{"formula": "Li₂V(PO₄)F₂", "sg": "#33", "xc": "r²SCAN+U", "crystal density [g/cm3]": 3.16, "energy relative to competing phases [meV atom⁻¹]": 25}
{"formula": "SiTeS", "sg": "P-1", "xc": "r²SCAN", "crystal density [g/cm3]": 3.18, "energy relative to competing phases [meV atom⁻¹]": 29, "E_coh [eV atom⁻¹]": 3.70}
{"formula": "non-crystalline hafnium aluminum silicon oxide (Al/(Hf+Al+Si) = 0.28, Si/(Hf+Al+Si) = 0.24)", "xc": "r²SCAN+rVV10", "remark": "a learned potential made the glass", "volumetric mass density [g/cm3]": 6.20}
{"formula": "trithorium tetraphosphide (Th₃P₄)", "sg": "#220", "xc": "r²SCAN", "crystal density [g/cm3]": 8.34, "energy relative to competing phases [meV atom⁻¹]": -97, "E_coh [eV atom⁻¹]": 6.11, "expt.": "density = 8.44 g/cm³ (cubic, 298 K)"}
{"formula": "YGa₃", "sg": "#194", "xc": "r²SCAN", "crystal density [g/cm3]": 6.45, "energy relative to competing phases [meV atom⁻¹]": 8, "E_coh [eV atom⁻¹]": 3.74, "total density of states (TDOS) at EF [per eV per atom]": 0.25}
{"formula": "TaVC₂", "sg": "#166", "xc": "r²SCAN", "crystal density [g/cm3]": 10.49, "energy relative to competing phases [meV atom⁻¹]": 62, "total density of states (TDOS) at EF [per eV per atom]": 0.35}
{"formula": "MgZnSiS4", "sg": "Imma", "xc": "r²SCAN", "crystal density [g/cm3]": 3.190, "average nearest-neighbor distance [Å]": 2.266, "a-axis lattice constant [Å]": 7.090, "lattice constant b [Å]": 7.148, "c-axis lattice parameter [Å]": 10.11, "average bond length from Mg to its 6 closest atoms [Å]": 2.544}
{"formula": "TaPd₂P₂", "sg": "#164", "xc": "r²SCAN", "crystal density [g/cm3]": 9.638, "average nearest-neighbor distance [Å]": 2.399, "a-axis lattice constant [Å]": 3.887, "c-axis lattice parameter [Å]": 6.001, "⟨d⟩ from the Ta site to its 6 NNs [Å]": 2.644}
{"formula": "YRh₃P₂", "sg": "#12", "xc": "r²SCAN", "crystal density [g/cm3]": 8.28, "energy relative to competing phases [meV atom⁻¹]": 13, "E_coh [eV atom⁻¹]": 5.70, "total density of states (TDOS) at EF [per eV per atom]": 0.28}
{"formula": "Ga₂AlSb₃", "sg": "#157", "xc": "r²SCAN", "crystal density [g/cm3]": 5.067, "average nearest-neighbor distance [Å]": 2.656, "a-axis lattice constant [Å]": 7.504, "c-axis lattice parameter [Å]": 7.146, "⟨d⟩ from the Sb site to its 4 NNs [Å]": 2.662}
{"formula": "non-crystalline SiBON (34.4 at.% Si, 3.4 at.% B, 38.5 at.% O and 23.6 at.% N)", "xc": "r²SCAN+rVV10", "remark": "a learned potential made the glass", "mass per unit volume [g/cm3]": 2.436, "Young's modulus E [GPa]": 110.699, "average number of nearest neighbors per cation": 3.875, "bond length (mean) [Å]": 1.659, "E_form [eV atom⁻¹]": -2.074}
{"formula": "non-crystalline GeTe₄", "xc": "r²SCAN+rVV10", "remark": "a learned potential made the glass", "mass per unit volume [g/cm3]": 5.435, "Young's modulus E [GPa]": 19.058, "mean number of nearest neighbours": 2.527, "bond length (mean) [Å]": 2.721, "E_form [eV atom⁻¹]": 0.079}
{"formula": "GaBiC", "sg": "R-3m", "xc": "r²SCAN+rVV10", "crystal density [g/cm3]": 8.979, "average nearest-neighbor distance [Å]": 2.404, "a-axis lattice constant [Å]": 3.437, "c-axis lattice parameter [Å]": 31.53, "⟨d⟩ from the C site to its 4 NNs [Å]": 2.091}
{"formula": "RuOs₂O₆", "sg": "#136", "xc": "r²SCAN", "crystal density [g/cm3]": 10.08, "energy relative to competing phases [meV atom⁻¹]": -4, "E_coh [eV atom⁻¹]": 5.52, "total density of states (TDOS) at EF [per eV per atom]": 0.39}
{"formula": "non-crystalline Ge₂Te₃Se₅", "xc": "r²SCAN+rVV10", "remark": "a learned potential made the glass", "volumetric mass density [g/cm3]": 4.65}
{"formula": "Si₃BP₅", "sg": "#16", "xc": "r²SCAN+rVV10", "crystal density [g/cm3]": 2.74, "energy relative to competing phases [meV atom⁻¹]": 82, "E_coh [eV atom⁻¹]": 4.44, "total density of states (TDOS) at EF [per eV per atom]": 0.03}
{"formula": "Li₂ZnTi₃O₈", "sg": "#198", "case": "-1.6% biaxial strain parallel to (001)", "xc": "r²SCAN", "crystal density [g/cm3]": 4.070, "average nearest-neighbor distance [Å]": 1.909, "minimum first-shell distance around Ti [Å]": 1.853, "longest Ti–X distance (X = first-shell neighbor) [Å]": 2.089, "εzz (z normal to the (001) plane) [%]": 1.693, "expt.": "unstrained Li2ZnTi3O8 (ordered spinel, P4332): density = 3.97 g/cm³ (X-ray density)"}
{"formula": "KBa₂Be₂(BC₄O₁₂)(CO₃)₂", "sg": "#5", "xc": "HSE", "crystal density [g/cm3]": 3.03, "energy relative to competing phases [meV atom⁻¹]": 24}
{"formula": "Zr₁₂Sn₃TcO₃₂", "sg": "#42", "xc": "r²SCAN", "crystal density [g/cm3]": 6.23, "energy relative to competing phases [meV atom⁻¹]": 59, "E_coh [eV atom⁻¹]": 6.85}
{"formula": "Cu₂HfTe₃", "sg": "#12", "xc": "r²SCAN+rVV10", "crystal density [g/cm3]": 7.78, "energy relative to competing phases [meV atom⁻¹]": -24, "E_coh [eV atom⁻¹]": 4.29}
{"formula": "BaCaIn4As2P2", "sg": "P-3m1", "xc": "r²SCAN+rVV10", "crystal density [g/cm3]": 5.20, "energy relative to competing phases [meV atom⁻¹]": 20, "E_coh [eV atom⁻¹]": 3.59}
{"formula": "V2FeRu", "sg": "Pmmm", "case": "3 + 3 superlattice", "xc": "GGA-PBEsol", "crystal density [g/cm3]": 8.700, "average nearest-neighbor distance [Å]": 2.460, "a-axis lattice constant [Å]": 2.926, "lattice constant b [Å]": 4.132, "c-axis lattice parameter [Å]": 12.26, "average bond length from Ru to its 8 closest atoms [Å]": 2.563}
{"formula": "Ga₅Rh₃GeO₁₄", "sg": "#146", "xc": "r²SCAN", "crystal density [g/cm3]": 6.40, "energy relative to competing phases [meV atom⁻¹]": 67, "E_coh [eV atom⁻¹]": 4.83}
{"formula": "amorphous Si66Y26Al8 oxide", "xc": "a learned potential", "density (d) [g/cm3]": 3.034, "total atom concentration [atoms/nm³]": 70.747, "coordination number averaged over all cations": 4.635}